With r2SCAN, we obtain for AgBiO3 (R-3, No. 148) a sunlight absorbed by an opaque piece of 75 %, a daylight through a 10 nm film of 61 %, a width of hyperbolic range of 0.00 eV and a mean interband ε2 from 800 to 2500 nm of 5.4.